According to SCAN, ordered MgSbS₂Br₀.₅Cl₀.₅ (Cm, no. 8) has a cell volume V of 460.9 Å³ and a number of atoms in the cell of 20.

According to DFT (r2SCAN), RhAsS (P2₁3, no. 198) has a cell volume V of 196.0 Å³ and a number of formula units Z of 4.

According to rev-vdW-DF2, Re2Se3Te (P-6m2) has a cell volume V of 260.1 Å³ and a number of atoms in the cell of 12.

At the hybrid DFT (HSE06) level, Sc₂MnNbO₇ (Cm, no. 8) shows a cell volume V (22 atoms) of 296.6 Å³.

According to PBEsol+D3(BJ), Cs₃BAs₂ (C2/c, no. 15) has a cell volume V (24 atoms) of 845.2 Å³ and a volume per atom of 35.22 Å³.

At the r2SCAN+rVV10 level, K₂AgCoBr₆ (P2₁/c, no. 14) shows a cell volume V (Z = 2) of 552.0 Å³ and a volume per atom of 27.60 Å³.

According to DFT (r2SCAN), Ru₃PtCu₂Al₂ (Fmmm, no. 69) has a cell volume V of 419.2 Å³, a number of atoms in the cell of 32 and a volume per atom of 13.10 Å³.

According to DFT (r2SCAN), EuPtGe3 (I4mm) has a cell volume V (10 atoms) of 201.0 Å³.